DFT results

Calculations on rhombohedral Pt3Te4(0001)/cubic KH(100) with r2SCAN+rVV10 with HSE06 band edges (remark: this method failed a lab check: a barrier's change between two metals on one substrate) yield an electron barrier of 3.71 eV and a hole barrier of 0.793 eV. Calculations on orthorhombic WP2(010)/rhombohedral CsICl2(10-11) with r2SCAN+rVV10 with HSE06 band edges (remark: this method failed a lab check: a barrier's change between two metals on one substrate) yield an electron barrier of 0.44 eV and a hole barrier of 2.77 eV. Calculations on the VP4/SiGe(100) interface with r2SCAN with HSE06 band edges (remark: this method failed its lab check) yield an electron barrier of 0.81 eV and a hole barrier of 0.23 eV. As measured, Ag on CdS has a Schottky barrier for electrons of 0.56 eV (300 K, n-type, highest reported value). Calculations on the Ag/CdS(10-10) interface with r2SCAN with HSE06 band edges (remark: this method failed a lab check: a barrier's change between two contacts on one III–V crystal; this method failed a lab check: a barrier's change between two nitrides or other such compounds on Si or Ge) yield an electron barrier of 0.566 eV and a hole barrier of 1.60 eV. Calculations on P4/mmm TiAlN2(001) [rock salt (100)] on P4/nmm SnO(001) with r2SCAN+rVV10 with HSE06 band edges (remark: this method failed a lab check: a barrier's change between two metals on one substrate) yield an electron barrier of 0.19 eV and a hole barrier of 0.06 eV. With r2SCAN with hybrid band edges, we obtain for 4H-SiC with an a-Hf2Y2O7 overlayer (remark: a learned potential made the glass; this method failed a lab check: barrier for electrons) an electron barrier of 0.522 eV. Calculations on RuAl(110) on Al-ended LiAlO2(101) (γ-LiAlO2 structure) with r2SCAN+rVV10 with HSE06 band edges yield an electron barrier of 3.12 eV. With r2SCAN+rVV10 with HSE06 band edges, we obtain for Fd-3m LaRh2(100) on I4/mmm Sr2ZnN2(001) (remark: this method failed a lab check: a barrier's change between two metals on one substrate) an electron barrier of 0.46 eV and a hole barrier of 1.16 eV. With r2SCAN+rVV10 with HSE06 band edges, we obtain for monoclinic MoO2(010)/orthorhombic BeSiN2(100) (remark: this method failed a lab check: a barrier's change between two metals on one substrate) an electron barrier of 4.78 eV and a hole barrier of 1.73 eV. With r2SCAN with HSE06 band edges, we obtain for the Pd2B/GaP(100) interface (remark: this method failed its lab check) an electron barrier of 1.28 eV and a hole barrier of 0.95 eV. With r2SCAN+rVV10 with HSE06 band edges, we obtain for an In(101)/BiOCl(001) (matlockite type) stack an electron barrier of -0.07 eV. Calculations on the PdCu/4H-SiC(000-1) interface with r2SCAN with HSE06 band edges (remark: this method failed its lab check) yield an electron barrier of 2.09 eV and a hole barrier of 1.05 eV. Calculations on tetragonal ZrH2(101)/orthorhombic Y3GaO6(110) with r2SCAN+rVV10 with HSE06 band edges (remark: this method failed a lab check: a barrier's change between two metals on one substrate) yield an electron barrier of 1.48 eV and a hole barrier of 3.95 eV. Calculations on the K/InGaAs2(001) interface with r2SCAN with HSE06 band edges (remark: this method failed a lab check: a barrier's change between two contacts on one III–V crystal; this method failed a lab check: a barrier's change between two nitrides or other such compounds on Si or Ge) yield an electron barrier of -0.19 eV and a hole barrier of 0.71 eV. Calculations on cubic Ba3SnO(111)/orthorhombic Ag3PS4(010) with r2SCAN+rVV10 with HSE06 band edges (remark: this method failed a lab check: a barrier's change between two metals on one substrate) yield an electron barrier of 0.82 eV and a hole barrier of 1.47 eV. Calculations on tetragonal Ta2Ni(110)/orthorhombic ThS2(001) with r2SCAN+rVV10 with HSE06 band edges (remark: this method failed a lab check: a barrier's change between two metals on one substrate) yield an electron barrier of -0.124 eV and a hole barrier of 1.77 eV. Calculations on the CoSi2/CdS(0001) interface with r2SCAN with HSE06 band edges (remark: this method failed a lab check: a barrier's change between two contacts on one III–V crystal; this method failed a lab check: a barrier's change between two nitrides or other such compounds on Si or Ge) yield an electron barrier of 0.507 eV and a hole barrier of 1.66 eV. Calculations on hexagonal AuSn(10-11)/orthorhombic LaAsTe(101) with r2SCAN+rVV10 with HSE06 band edges (remark: this method failed a lab check: a barrier's change between two metals on one substrate) yield an electron barrier of 0.11 eV. Calculations on the Re/ZnS(110) interface with r2SCAN with HSE06 band edges (remark: this method failed a lab check: a barrier's change between two contacts on one III–V crystal; this method failed a lab check: a barrier's change between two nitrides or other such compounds on Si or Ge) yield an electron barrier of 1.29 eV and a hole barrier of 2.07 eV. With r2SCAN with HSE06 band edges, we obtain for the TiPdGe/Si(100) interface (remark: this method failed its lab check) an electron barrier of 0.26 eV and a hole barrier of 0.86 eV. Calculations on the Co2Si/GaAs(100) interface with r2SCAN with HSE06 band edges (remark: this method failed a lab check: a barrier's change between two contacts on one III–V crystal; this method failed a lab check: a barrier's change between two nitrides or other such compounds on Si or Ge) yield an electron barrier of 0.70 eV and a hole barrier of 0.53 eV. With r2SCAN+rVV10 with HSE06 band edges, we obtain for rhombohedral PdCoO2(0001)/trigonal CaSb2O6(11-20) (remark: this method failed a lab check: a barrier's change between two metals on one substrate) an electron barrier of 2.11 eV and a hole barrier of 2.70 eV. Calculations on the Ti2AlN/Si(100) interface with r2SCAN with HSE06 band edges (remark: this method failed its lab check) yield an electron barrier of 0.36 eV and a hole barrier of 0.76 eV. Calculations on cubic Ag(110)/hexagonal YSF(10-10), coincidence cell 2 with r2SCAN+rVV10 with HSE06 band edges (remark: this method failed a lab check: a barrier's change between two metals on one substrate) yield an electron barrier of 0.388 eV and a hole barrier of 3.15 eV.